Simulation summary

At the r²SCAN+rVV10 level, AuTlBr3 [Cmc21, no. 36] shows an occupied Br 4p band center relative to the Fermi level of -2.81 eV.
At the DFT-r2SCAN level, Ni2LaGeAs [P4/nmm, no. 129] shows an occupied Ge 4s band center relative to the Fermi level of -8.94 eV, an electron occupation of the 4p subshell per germanium atom of 2.9, an occupied Ge 4p band center relative to the Fermi level of -3.49 eV, an electron occupation of the 4s subshell per arsenic atom of 1.5, an occupied As 4s band center relative to the Fermi level of -11.62 eV and an electron occupation of the 4p subshell per arsenic atom of 3.8.
According to DFT-r2SCAN, Y6SiSe2S3 [C2/m, no. 12] has an occupied S 3p band center relative to the Fermi level of -5.41 eV.
According to DFT-r2SCAN, Hf3SnC2 [P63/mmc] has an occupied C 2p band center relative to the Fermi level of -3.73 eV.
According to DFT-r2SCAN, Fe3InSnS2 [R-3m] has an occupied Sn 5s band center relative to the Fermi level of -7.67 eV, an electron occupation of the 5p subshell per tin atom of 2.6, an occupied Sn 5p band center relative to the Fermi level of -3.66 eV, an electron occupation of the 3p subshell per sulfur atom of 4.6 and an occupied S 3p band center relative to the Fermi level of -4.54 eV.
According to r²SCAN+rVV10, BiLa4Te2S [P2/m, no. 10] has an occupied S 3p band center relative to the Fermi level of -4.63 eV.
At the r²SCAN+rVV10 level, CdYbBaSbP [Cmc21, no. 36] shows an occupied P 3p band center relative to the Fermi level of -2.94 eV.
According to r²SCAN+rVV10, Y5SbTe4 [I4/mmm] has an occupied Te 5s band center relative to the Fermi level of -12.76 eV, an electron occupation of the 5p subshell per tellurium atom of 4.5 and an occupied Te 5p band center relative to the Fermi level of -4.44 eV.